First-principles data

## Mo₂O₃ (space group R3̄c)
r²SCAN results
cell volume V (hexagonal axes, Z = 6): 313.8 Å³

## Ag₆Re₂O₈TeSe (space group P2₁)
HSEsol results
unit cell volume: 716.8 Å³
number of atoms in the cell: 36

## SiC (space group Pmma)
GGA-PBE results
cell volume V (Z = 2): 43.53 Å³
volume per atom: 10.88 Å³

## Mg2SiGeN4 (space group Pc)
PBE+D3 results
cell volume V: 183.6 Å³
number of formula units Z: 2

## SnGeO3 (space group R-3)
r²SCAN results
unit cell volume (hexagonal axes, Z = 18): 1503 Å³

## beta-BaZrF₆
MS1 results
unit cell volume: 488.9 Å³
number of formula units Z: 4
volume per atom: 15.28 Å³

## Fe₄Co₃Pt (space group P4/mmm)
PET-OMat-S (machine-learned potential) results
volume of the conventional unit cell (Z = 1): 97.57 Å³

## PbPtI6 (space group P312)
optB86b-vdW results
cell volume (8 atoms): 328.9 Å³

## PdPtTe₂ (space group P3̄m1)
SevenNet-0 (machine-learned potential) results
unit cell volume: 89.46 Å³
number of formula units Z: 1

## Sc₂FeIn (space group P4/mmm)
r²SCAN results
conventional cell volume (4 atoms): 74.52 Å³
volume per atom: 18.63 Å³

## TiCoSi (space group Pnma)
r²SCAN results
unit cell volume (Z = 4): 153.5 Å³

## BaSr₂Hf₃O₉ (space group P4/mmm)
MACE-MPA-0+D3(BJ) (machine-learned potential) results
cell volume: 212.9 Å³
number of atoms in the cell: 15

## CrSe₂ (space group R3m)
r2SCAN+rVV10 results
unit-cell volume (hexagonal axes): 181.8 Å³
number of formula units Z: 3

## Zn₃CdSe₄ (space group Cm)
HSE results
cell volume V: 393.2 Å³
number of atoms in the cell: 16

## CaMg₂Te₃ (space group P3̄m1)
MACE-MPA-0+D3(BJ) (machine-learned potential) results
volume of the unit cell: 163.4 Å³
number of formula units Z: 1
volume per atom: 27.23 Å³

## B3 AlSb
PET-MAD-S 1.6 (machine-learned potential) results
unit cell volume (8 atoms): 236.5 Å³